Calculated properties

formula & symmetry & theory & remark & result \\
\hline
lead iron vanadium oxide PbFeVO$_5$ & C2/c, monoclinic & r²SCAN+U & - & net moment per formula unit 0.00 μB \\
As$_2$CuO$_4$ & P4/ncc, tetragonal & LDA & not the ground state & net magnetisation 0.73 μB per formula unit \\
Rb2ZnGeSe4 & I-42m & HSEsol & - & magnetic moment per formula unit 0.00 μB \\
manganese cobalt antimonide MnCo$_5$Sb & P4/mmm, tetragonal & r²SCAN & doubtful: it relaxed to a cell whose proportions differ from the given one's by over 8%; another spin order may be lower & total magnetization per formula unit 11.79 Bohr magnetons \\
silver chromium indium oxide Ag$_2$CrInO$_4$ & C2/m, monoclinic & PBEsol+SOC & not the ground state & magnetic moment 0.00 μB/formula unit \\
intermetallic Co$_2$Ni & C2/m, monoclinic & optPBE-vdW & - & magnetic moment per formula unit 3.86 μB \\
intermetallic Zr$_2$FeZn & P4/mmm, tetragonal & LAK & - & total spin moment 0.43 μB per formula unit \\
intermetallic Fe$_5$Ir & Cmmm, orthorhombic & r²SCAN & - & magnetic moment 14.31 μB/formula unit \\
strontium titanium vanadium oxide Sr$_2$TiVO$_6$ & I4/mmm, tetragonal & HSE & - & magnetic moment per formula unit 0.00 μB \\
intermetallic Hf$_3$Fe$_2$Ag & P4/mmm, tetragonal & r²SCAN & - & magnetic moment 0.00 μB per formula unit \\
strontium calcium manganese oxide Sr$_3$CaMn$_2$O$_6$ & Cm, monoclinic & PBE+U & another spin order may be lower & total magnetization per formula unit 8.00 Bohr magnetons \\
rocksalt calcium telluride & Fm$\bar{3}$m, cubic & r²SCAN+rVV10 & - & total magnetization per formula unit 0.00 Bohr magnetons \\
lead manganese fluoride PbMnF$_6$ & R$\bar{3}$m, rhombohedral & HSE & other calculations of this phase find no net moment & total spin moment 3.00 μB per formula unit \\
MnIrBe2 & Fm-3m & r²SCAN & - & total spin moment per formula unit 0.00 μB \\
Ti$_5$Si$_2$O & C2/m, monoclinic & r²SCAN & the magnetic order is undecided & net magnetic moment 0.00 μB per formula unit \\
CaLa2H8 & Immm & r²SCAN & - & magnetic moment 0.00 μB per formula unit \\
PbFCl-type praseodymium oxychloride & P4/nmm, tetragonal & HSE & other calculations of this phase find no net moment & total magnetic moment 2.00 μB/formula unit \\
lithium barium osmium oxide LiBa$_2$OsO$_6$ & Fm$\bar{3}$m, cubic & r²SCAN & - & magnetic moment 1.0 μB/formula unit \\
cesium lead tin telluride Cs$_8$PbSn$_3$Te$_{12}$ & P1, triclinic & HSE06+D3 & - & total spin moment 0.00 μB/formula unit \\
lithium iron aluminum hydride LiFeAlH$_6$ & R3, rhombohedral & r²SCAN & - & total spin moment per formula unit 0.00 μB \\
KNp2Te6 & Immm & GGA-PBEsol & doubtful: the k-mesh, or the interpolation on it, may be too coarse; another spin order may be lower & net moment 6.13 μB/formula unit \\
Zr5FeAs3 & P63/mcm & GGA-PBE & another spin order may be lower & net magnetic moment 1.48 μB/formula unit \\
manganese hafnium nitride MnHf$_3$N$_4$ & Pm$\bar{3}$m, cubic & r²SCAN & - & magnetic moment per formula unit 0.00 μB \\
Ca$_2$CuO$_3$ (dicalcium cuprate) & Immm, orthorhombic & r²SCAN & - & magnetic moment 0.00 μB/formula unit \\
iron cobalt gallium germanide Fe$_4$Co$_8$GaGe$_3$ & R$\bar{3}$m, rhombohedral & r²SCAN & - & magnetic moment 23.00 μB per formula unit \\
intermetallic CoFe & Pm$\bar{3}$m, cubic & r²SCAN & - & total magnetic moment 4.77 μB/formula unit \\
silver gallium titanium oxide AgGa$_7$Ti$_8$O$_{28}$ & P1, triclinic & HSE & - & net magnetic moment 0.00 μB/formula unit \\
AgEuTeF & P4/nmm, tetragonal & HSE & another spin order may be lower & total spin moment per formula unit 7.0 μB \\
TiBiRu2O6 & R3 & r²SCAN & another spin order may be lower & total magnetic moment 1.0 μB/formula unit \\
Ba2ErPO6 & Fm-3m & PBEsol+SOC & another spin order may be lower & total spin moment 2.86 μB/formula unit \\
gallium chromium oxide Ga$_3$CrO$_6$ & P2$_1$/m, monoclinic & r²SCAN+U & the magnetic order is undecided & total magnetic moment 3.0 μB/formula unit \\
KCr2F5 & P21/m & r²SCAN+U+rVV10 & - & magnetic moment per formula unit 0.00 μB \\